DFT results

When Ti5WRe6 (No. 71) is calculated with r²SCAN, the unit cell volume is 360.5 Å³ and the number of formula units Z is 2.
When Cs2ThI6 (No. 225) is calculated with r²SCAN, the unit cell volume is 1804 Å³, the number of atoms in the cell is 36 and the volume per atom is 50.10 Å³.
When CdZnO2 (Pmn21) is calculated with PET-OMat-S (machine-learned potential), the unit cell volume is 115.8 Å³, the number of atoms in the cell is 8 and the volume per atom is 14.48 Å³.
We ran rev-vdW-DF2 on SnZn4Te2Se3 (No. 8) and found that its unit cell volume is 558.3 Å³, its number of formula units Z is 2 and its volume per atom is 27.92 Å³.
When YGeSi (No. 63) is calculated with rev-vdW-DF2, the unit cell volume is 247.3 Å³ and the number of atoms in the cell is 12.
We ran r2SCAN+U on TlPu(CO3)2 (No. 15) and found that its unit cell volume is 578.4 Å³ and its number of atoms in the cell is 40.
We ran SevenNet-l3i5 (machine-learned potential) on Li3Ga (No. 225) and found that its unit cell volume (16 atoms) is 255.4 Å³.
We ran GGA-PBE on CsBa2PCl2 (P-6m2) and found that its unit cell volume is 228.9 Å³, its number of formula units Z is 1 and its volume per atom is 38.14 Å³.
We ran LDA on CS2 (No. 205) and found that its unit cell volume (12 atoms) is 164.5 Å³ and its volume per atom is 13.71 Å³.
When PtZnGa (No. 194) is calculated with r²SCAN, the unit cell volume (6 atoms) is 89.16 Å³.
When Pd2HfO5 (No. 10) is calculated with r²SCAN, the unit cell volume is 947.2 Å³, the number of atoms in the cell is 80 and the volume per atom is 11.84 Å³.
We ran r²SCAN on KCo3Ru4O12 (No. 2) and found that its unit cell volume is 233.6 Å³, its number of formula units Z is 1 and its volume per atom is 11.68 Å³.
We ran r²SCAN on Na5Mg (No. 189) and found that its unit cell volume (Z = 1) is 200.5 Å³ and its volume per atom is 33.41 Å³.
We ran r2SCAN+rVV10 on SrCaRhZn (No. 160) and found that its unit cell volume (hexagonal axes) is 355.7 Å³, its number of atoms in the cell is 12 and its volume per atom is 29.64 Å³.
When Hf2Ni2Rh4B (No. 139) is calculated with r²SCAN, the unit cell volume is 242.1 Å³ and the number of formula units Z is 2.
When MgY2Pd3 (No. 123) is calculated with LDA, the unit cell volume (Z = 1) is 111.2 Å³.